Simulation summary

At the r²SCAN with HSE06 band edges level, a zirconium self-interstitial in Y₄Zr₃O₁₂ (space group #2) shows a zero phonon line (hole capture at charge +3) of 3.61 eV, a relaxation energy (hole capture at charge +3) of 0.94 eV, a mean phonon energy (hole capture at charge +3) of 63 meV, a lower bound on the Huang Rhys factor (hole capture at charge +3) of 15.0, a classical barrier to nonradiative capture (hole capture at charge +3) of 1.90 eV and an emission peak if radiative (hole capture at charge +3) of 2.67 eV.
According to r²SCAN+rVV10 with HSE06 band edges, an arsenic vacancy in ordered MgSnAs₁.₅P₀.₅ (space group #5) (on the 2a site, fractional coordinates 0, 0.26, 0) has a zero phonon line (hole capture at charge -1) of 0.78 eV, a relaxation energy (hole capture at charge -1) of 0.24 eV, a mean phonon energy (hole capture at charge -1) of 16 meV, a lower bound on the Huang Rhys factor (hole capture at charge -1) of 15.1, a classical barrier to nonradiative capture (hole capture at charge -1) of 0.29 eV and an emission peak if radiative (hole capture at charge -1) of 0.53 eV.
According to hybrid DFT (HSE06), an aluminum interstitial defect in 2H-WSe₂ (remark: further charges may be stable) has a zero phonon line (electron capture at charge +2) of 1.17 eV, a relaxation energy (electron capture at charge +2) of 0.05 eV, an emission peak if radiative (electron capture at charge +2) of 1.12 eV and an emission width at 300 K (electron capture at charge +2) of 0.12 eV.
According to r²SCAN with HSE06 band edges, an oxygen vacancy in Sr₂RhTaO₆ (space group #87) (8h site at (0.22, 0.29, 0)) (remark: further charges may be stable) has a zero phonon line (electron capture at charge +1) of 1.64 eV, a relaxation energy (electron capture at charge +1) of 0.76 eV, a mean phonon energy (electron capture at charge +1) of 49 meV, a lower bound on the Huang Rhys factor (electron capture at charge +1) of 15.3, a classical barrier to nonradiative capture (electron capture at charge +1) of 0.26 eV and an emission peak if radiative (electron capture at charge +1) of 0.88 eV.
According to r²SCAN+rVV10 with HSE06 band edges, interstitial Cl in HgCd3Cl8 (space group R-3m) has a zero phonon line (hole capture at charge -1) of 2.03 eV and a classical barrier to nonradiative capture (hole capture at charge -1) of 0.15 eV.
At the r²SCAN+rVV10 with HSE06 band edges level, a substitutional fluorine impurity at the sulfur site in K₂ThSeS₂ (space group #12) (remark: further charges may be stable) shows a zero phonon line (hole capture at charge 0) of 3.16 eV.
According to r²SCAN+rVV10 with HSE06 band edges, a substitutional samarium impurity at the silver site in CsAgO (space group #139) (remark: further charges may be stable) has a zero phonon line (electron capture at charge +2) of 1.42 eV, a relaxation energy (electron capture at charge +2) of 0.62 eV, a mean phonon energy (electron capture at charge +2) of 23 meV, a classical barrier to nonradiative capture (electron capture at charge +2) of 0.26 eV, an emission peak if radiative (electron capture at charge +2) of 0.80 eV and an emission width at 300 K (electron capture at charge +2) of 0.44 eV.
According to hybrid DFT (HSE06), a substitutional oxygen impurity at the carbon site in 4H-SiC (Wyckoff position 2b at (1/3, 2/3, 0.44)) (remark: further charges may be stable) has a zero phonon line (hole capture at charge +1) of 2.12 eV, a relaxation energy (hole capture at charge +1) of 0.53 eV, a mean phonon energy (hole capture at charge +1) of 69 meV, a lower bound on the Huang Rhys factor (hole capture at charge +1) of 7.6, a classical barrier to nonradiative capture (hole capture at charge +1) of 1.20 eV and an emission peak if radiative (hole capture at charge +1) of 1.59 eV.
At the r²SCAN with HSE06 band edges level, a hydrogen interstitial defect in Na₂Te₂O₅ (space group #15) (remark: further charges may be stable) shows a zero phonon line (hole capture at charge -1) of 2.96 eV, a relaxation energy (hole capture at charge -1) of 1.90 eV, an emission peak if radiative (hole capture at charge -1) of 1.07 eV and an emission width at 300 K (hole capture at charge -1) of 0.78 eV.
According to r²SCAN with HSE06 band edges, a calcium self-interstitial in β-CaSiO₃ (space group #2) (remark: further charges may be stable) has a zero phonon line (hole capture at charge +1) of 5.68 eV, a relaxation energy (hole capture at charge +1) of 1.35 eV, an emission peak if radiative (hole capture at charge +1) of 4.33 eV and an emission width at 300 K (hole capture at charge +1) of 0.73 eV.
According to r²SCAN+rVV10 with HSE06 band edges, a hydrogen interstitial defect in V₂O₅ (space group #62) has a zero phonon line (hole capture at charge 0) of 2.70 eV, a relaxation energy (hole capture at charge 0) of 0.35 eV, a mean phonon energy (hole capture at charge 0) of 96 meV, a lower bound on the Huang Rhys factor (hole capture at charge 0) of 3.6, a classical barrier to nonradiative capture (hole capture at charge 0) of 3.93 eV and an emission peak if radiative (hole capture at charge 0) of 2.35 eV.
According to r²SCAN with HSE06 band edges, a substitutional magnesium impurity at the yttrium site in Y₃CuGeS₇ (space group #173) (remark: further charges may be stable) has a zero phonon line (electron capture at charge 0) of 2.23 eV, a relaxation energy (electron capture at charge 0) of 0.34 eV, a mean phonon energy (electron capture at charge 0) of 27 meV, a lower bound on the Huang Rhys factor (electron capture at charge 0) of 12.6, a classical barrier to nonradiative capture (electron capture at charge 0) of 2.60 eV and an emission peak if radiative (electron capture at charge 0) of 1.88 eV.
According to r²SCAN with HSE06 band edges, a substitutional calcium impurity at the dysprosium site in Dy₂O₃ (space group #206) (on the 8a site, fractional coordinates 0, 0, 0) (remark: further charges may be stable) has a zero phonon line (electron capture at charge 0) of 4.51 eV, a relaxation energy (electron capture at charge 0) of 1.01 eV, a mean phonon energy (electron capture at charge 0) of 46 meV, a lower bound on the Huang Rhys factor (electron capture at charge 0) of 22.2, a classical barrier to nonradiative capture (electron capture at charge 0) of 3.02 eV and an emission peak if radiative (electron capture at charge 0) of 3.49 eV.
According to hybrid DFT (HSE06), a substitutional vanadium impurity at the beryllium site in wurtzite BeO has a zero phonon line (hole capture at charge 0) of 5.17 eV, a relaxation energy (hole capture at charge 0) of 1.26 eV, a mean phonon energy (hole capture at charge 0) of 102 meV, a lower bound on the Huang Rhys factor (hole capture at charge 0) of 12.4, a classical barrier to nonradiative capture (hole capture at charge 0) of 3.02 eV and an emission peak if radiative (hole capture at charge 0) of 3.91 eV.
According to r²SCAN with HSE06 band edges, a substitutional vanadium impurity at the uranium site in Cs₂UO₂(P₂O₇) (space group #59) has a zero phonon line (electron capture at charge 0) of 2.89 eV, a relaxation energy (electron capture at charge 0) of 0.65 eV, a mean phonon energy (electron capture at charge 0) of 81 meV, an emission peak if radiative (electron capture at charge 0) of 2.25 eV and an emission width at 300 K (electron capture at charge 0) of 0.56 eV.
At the r²SCAN with HSE06 band edges level, K on Ba's site in BaSr3F8 (space group Pm-3m) (remark: further charges may be stable) shows a zero phonon line (electron capture at charge 0) of 6.21 eV, a relaxation energy (electron capture at charge 0) of 3.06 eV, a mean phonon energy (electron capture at charge 0) of 44 meV, a lower bound on the Huang Rhys factor (electron capture at charge 0) of 69.2, a classical barrier to nonradiative capture (electron capture at charge 0) of 0.82 eV and an emission peak if radiative (electron capture at charge 0) of 3.16 eV.